h-boron nitride, temperature: 300 K; r²SCAN+rVV10; cubic anharmonic force as a percentage of the harmonic force at classical thermal displacements: 9; 4ph percentage of the scattering rate of heat-carrying modes: 7; wave-like tunneling share of κL in percent: 0.00
LiSr7Ta4V4O24 (P1); r²SCAN+U; calculated density: 6.53 g/cm3; decomposition energy (negative if stable): 25 meV atom⁻¹
BaPt2S3 (P41212), S vacancy, site 8b at 0.17 0.26 0.75; r²SCAN with HSE06 band edges (remark: further charges may be stable); ZPL energy for electron capture by the +1 charge state: 1.72 eV; Franck-Condon shift dFC for capture of an electron by a center of charge +1: 0.26 eV; average phonon energy for electron capture in charge state +1: 32 meV; lower limit of the Huang-Rhys parameter for electron capture at q = +1: 8.1; classical NMP barrier (e⁻ capture, initial charge state +1): 2.05 eV; peak photon energy emitted if electron capture by the +1 charge state is radiative: 1.46 eV
Bi2Pt2O7 (Fd-3m), Pr on Bi's site, in equilibrium with the phases into which the crystal would decompose; r²SCAN with HSE06 band edges; formation energy in the 0 charge state with the Fermi level at the valence band maximum: 0.01 eV
InAlB2P4 (Pmm2), at 10 GPa; HSE06 hybrid DFT; unit cell dimension a: 3.422 Å; unit-cell parameter b: 6.853 Å; unit-cell parameter c: 5.276 Å; calculated density: 3.856 g/cm3; average nearest-neighbor distance ⟨dNN⟩: 2.084 Å; shortest B–neighbor distance in the first coordination shell: 1.989 Å
Mg6ZrO8 (Fm-3m), Li on Mg's site, in the growth that favours it most; r²SCAN with HSE06 band edges (remark: further charges may be stable; The perfect crystal gains by a distortion that a defect or a carrier set off in another calculation, so it is probably unstable at 0 K, and these numbers are for the undistorted form); formation energy in the +1 charge state with the Fermi level at the valence band maximum: 1.86 eV; formation energy in the 0 charge state with the Fermi level at the valence band maximum: 1.31 eV; formation energy in the -1 charge state with the Fermi level at the valence band maximum: 2.44 eV
Y5Al4 (C2/m); r2SCAN meta-GGA; elastic constant C44: 60.2 GPa; elastic constant C55: 31.8 GPa; elastic constant C66: 47.9 GPa; elastic constant C15: -10.6 GPa; elastic constant C25: 5.5 GPa; elastic constant C35: -13.7 GPa
Li4Yb3Ge2N6 (C2/m); r2SCAN meta-GGA; λ_dip (reflectance): 560 nm; reflectance at the local minimum of the reflection spectrum: 14 %
AuSeBr (Pnma); HSE06 hybrid DFT; theoretical lowest direct bandgap: 1.59 eV; theoretical electronic band gap Eg with SOC included: 1.13 eV; theoretical direct gap Eg,dir with spin-orbit coupling included: 1.61 eV
ZnTa2N4 (Fd-3m), electron transport; r²SCAN+SOC (remark: The undoped crystal's own electrons and holes change the coefficient by 10 μV/K or more up to 10¹⁸ per cm³ at 600 K and up to 10¹⁹ at 900 K, and the second set's often at heavier doping and lower temperature too. Those values hang on the gap, and on giving electrons and holes the same relaxation time. r2SCAN usually makes a gap too narrow. HSE06 gives these bands a gap of 1.10 eV); Seebeck coefficient at 300 K and a carrier concentration of 1e+18 cm⁻³: -366 μV K⁻¹; Seebeck coefficient at 300 K and a carrier concentration of 1e+19 cm⁻³: -181 μV K⁻¹; Seebeck coefficient at 300 K and a carrier concentration of 1e+20 cm⁻³: -57 μV K⁻¹
CuIn2AsTe2 (I-4m2), As 3d5/2 core level; HSE06 hybrid DFT; binding energy EB (E_VBM = 0): 40.24 eV
Sc2Zr4Ga3C3 (C2/c); r2SCAN meta-GGA; ρλ figure of merit along the worst transport axis: 75.5 ×10⁻¹⁶ Ω m²